wurtzite GaP (space group P63mc); GGA-PBE; volume of the unit cell (Z = 2): 83.45 Å³
cubic In$_{27}$BiAs$_{26}$ (indium bismuth arsenide) (space group F$\bar{4}$3m, No. 216); HSEsol; volume of the unit cell: 6031 Å³; number of atoms in the cell: 216
γ-trisilicon tetranitride; PBE+D3; volume of the unit cell (Z = 8): 468.4 Å³; volume per atom: 8.364 Å³
orthorhombic WTiC (tungsten titanium carbide) (space group Pna2$_1$, No. 33); PET-OMat-S (machine-learned potential); volume of the unit cell (Z = 4): 151.7 Å³
rhombohedral Sn$_3$Ge$_3$N$_8$ (space group R$\bar{3}$m, No. 166); r²SCAN; volume of the unit cell (hexagonal axes): 485.1 Å³; number of formula units Z: 3
trigonal ordered CuGa$_{0.5}$Al$_{0.5}$O$_2$ (space group P$\bar{3}$m1, No. 164); GGA-PBEsol; volume of the unit cell: 83.19 Å³; number of atoms in the cell: 8; volume per atom: 10.40 Å³
ZnZrO3 (space group P63mc); r²SCAN; volume of the unit cell: 118.7 Å³; number of atoms in the cell: 10
OsSiS (space group Pmn21); GGA-PBEsol; volume of the unit cell (6 atoms): 89.76 Å³; volume per atom: 14.96 Å³
hexagonal SnMoSe$_4$ (tin molybdenum selenide) (space group P$\bar{6}$m2, No. 187); rev-vdW-DF2; volume of the unit cell: 138.4 Å³; number of atoms in the cell: 6
tetragonal ordered HgSe$_{0.25}$S$_{0.25}$Te$_{0.5}$ (space group P4/mmm, No. 123); GGA-PBEsol; volume of the unit cell (8 atoms): 196.8 Å³
HgZnSe2 (space group P-4m2); r²SCAN; volume of the unit cell: 103.9 Å³; number of formula units Z: 1
rhombohedral ordered Sr$_{0.5}$Ca$_{0.5}$O (space group R$\bar{3}$m, No. 166); HSE; volume of the unit cell (hexagonal axes, 12 atoms): 185.2 Å³
orthorhombic Rb$_5$Cl$_3$Br$_2$ (space group Immm, No. 71); GGA-PBEsol; volume of the unit cell: 741.1 Å³; number of formula units Z: 2
Cu2SiTe3 (space group Imm2); r2SCAN+rVV10; volume of the unit cell: 307.7 Å³; number of formula units Z: 2; volume per atom: 25.64 Å³
triclinic Ca$_2$CrN$_3$ (calcium chromium nitride) (space group P$\bar{1}$, No. 2); r²SCAN; volume of the unit cell: 162.8 Å³; number of formula units Z: 2
tetragonal CsTl$_2$NbTe$_4$ (cesium thallium niobium telluride) (space group I$\bar{4}$2m, No. 121); HSE; volume of the unit cell (16 atoms): 661.8 Å³